crystal & space group & functional & vibrational entropy (50 K) [J/(mol K)] & vibrational entropy (100 K) [J/(mol K)] & vibrational entropy (200 K) [J/(mol K)] & vibrational entropy (298 K) [J/(mol K)] & vibrational entropy (600 K) [J/(mol K)] & vibrational entropy (1000 K) [J/(mol K)] & measured \\
\hline
V5Al2C3 & R-3m, #166 & DFT-r2SCAN & 3 & 23 & 91 & 156 & 303 & 423 & - \\
Sc4Co7Ge6 & Im-3m, #229 & DFT-r2SCAN & 22 & 119 & 321 & 469 & 753 & 967 & - \\
TiWO4 & P2/m, #10 & r²SCAN+U & 6.6 & 25.2 & 69.6 & 109.8 & 199.2 & 271.8 & - \\
EuZn2Ge2 & P4/nmm & DFT-r2SCAN & 28.0 & 78.5 & 151.5 & 198.5 & 284.0 & 347.5 & - \\
Co(SO4)2 & C2/m, #12 & r²SCAN+U+rVV10 & 18 & 50 & 116 & 176 & 320 & 446 & - \\
ilmenite-type lithium metaniobate (LiNbO3) & R-3, #148 & DFT-r2SCAN & 4.5 & 20.0 & 58.0 & 92.0 & 166.5 & 227.0 & LiNbO3 (hexagonal, R3c): standard entropy 85.4 J/(mol K) (298 K) \\
AgIn5Se4S4 & P-42m, #111 & r²SCAN+rVV10 & 97 & 218 & 406 & 532 & 769 & 945 & - \\
NaLa6OsI12 & R-3, #148 & r²SCAN+rVV10 & 248 & 510 & 830 & 1024 & 1370 & 1624 & - \\